DFT results

1. Ca<sub>2</sub>RuN<sub>2</sub> [I4/mmm]: SCAN+rVV10 calculated E<sub>g</sub> 0.00 eV
2. gallium fluoride [Cmcm]: r2SCAN calculated E<sub>g</sub> 6.21 eV [expt.: GaF3 (rhombohedral, R-3c): band gap 9.6 eV]
3. C<sub>24</sub>H<sub>16</sub>F<sub>4</sub>N<sub>2</sub>O<sub>4</sub> [P-1]: HSE06 calculated E<sub>g</sub> 4.06 eV
4. InHOSe [P2<sub>1</sub>/m]: MS2 calculated E<sub>g</sub> 1.16 eV